Simulation summary

With r2SCAN meta-GGA, we obtain for Y₂Mg₃Pt₄ (P2₁/c) a unit cell volume (Z = 2) of 350.8 Å³.

Calculations on Li₅Mn₃F₁₂ (P1) with r2SCAN+U yield a volume of the conventional unit cell (20 atoms) of 219.8 Å³.

With HSE06 hybrid DFT, we obtain for Hf₃Co₆B₃Si₂Ge (Fmm2) a unit cell volume of 696.4 Å³, a number of atoms in the cell of 60 and a volume per atom of 11.61 Å³.

With r2SCAN+U, we obtain for Cs₃GaNb₄W₄O₂₄ (P1) a unit cell volume (Z = 2) of 1137 Å³.

Calculations on Ca₂Mg₂AsS₂Cl (Imm2) with DFT-LDA yield a conventional cell volume of 336.7 Å³, a number of atoms in the cell of 16 and a volume per atom of 21.05 Å³.

With DFT (PBE), we obtain for Ag₃GeS₃ (R3̄) a unit cell volume (hexagonal axes, Z = 6) of 1138 Å³.

With rev-vdW-DF2, we obtain for lithium zinc nitride (F4̄3m) a volume of the conventional unit cell of 117.1 Å³ and a number of atoms in the cell of 12.

Calculations on Mg₆SnZnSe₈ (C2/m) with DFT-LDA yield a conventional cell volume (32 atoms) of 661.4 Å³.

With GFN1-xTB (tight binding), we obtain for Ga₅NP₃As (R3m) a volume of the conventional unit cell (hexagonal axes, 30 atoms) of 628.2 Å³.

With HSE06 hybrid DFT, we obtain for MgZn3Zr4Bi4 (I4mm) a unit-cell volume (24 atoms) of 554.9 Å³.

With r2SCAN+U, we obtain for NiCoMnF₆ (P312) a cell volume V (Z = 1) of 104.8 Å³.

Calculations on magnesium orthostannate (Imma) with r2SCAN+rVV10 yield a conventional cell volume of 633.9 Å³, a number of atoms in the cell of 56 and a volume per atom of 11.32 Å³.

With r2SCAN+rVV10, we obtain for RhNiCu₃Al₅ (P4mm) a volume of the unit cell of 126.6 Å³, a number of atoms in the cell of 10 and a volume per atom of 12.66 Å³.

Calculations on KEuAsSe₃ (P2₁/c) with r2SCAN+rVV10 yield a volume of the conventional unit cell of 669.8 Å³ and a number of atoms in the cell of 24.

With SevenNet-l3i5 (machine-learned potential), we obtain for FePt2Ni (P-6m2) a unit cell volume of 54.28 Å³ and a number of atoms in the cell of 4.

Calculations on SrMg₂Ti₂O₇ (Cm) with rigid-ion Morse (force field) (remark: doubtful) yield a conventional cell volume (24 atoms) of 268.7 Å³ and a volume per atom of 11.20 Å³.

Calculations on ZnHf2S4 (Fd-3m) with r2SCAN meta-GGA yield a cell volume V of 1124 Å³, a number of formula units Z of 8 and a volume per atom of 20.07 Å³.

Calculations on WRe₃S₃Se₅ (Pm) with PBE+D3(BJ) yield a cell volume V of 225.2 Å³ and a number of atoms in the cell of 12.

Calculations on BaSr₃Mg₂P₃Cl₃ (Cm) with DFT (PBEsol) yield a conventional cell volume of 697.1 Å³ and a number of atoms in the cell of 24.

Calculations on Hg₄STe₃ (Fmm2) with DFT (PBEsol) yield a unit-cell volume of 1028 Å³, a number of formula units Z of 4 and a volume per atom of 32.12 Å³.

With DFT (PBEsol), we obtain for Y₂LuAlS₆ (R3) a conventional cell volume (hexagonal axes) of 659.5 Å³ and a number of atoms in the cell of 30.

Calculations on BaScAgS₂Se (Cmcm) with r2SCAN meta-GGA yield a unit cell volume (24 atoms) of 576.6 Å³ and a volume per atom of 24.02 Å³.

With rev-vdW-DF2, we obtain for zinc thioaluminate (Fd3̄m) a unit-cell volume (56 atoms) of 1012 Å³.

With MACE-MPA-0 (machine-learned potential), we obtain for Mn₅Ni (P6̄2m) a unit cell volume (Z = 1) of 66.67 Å³.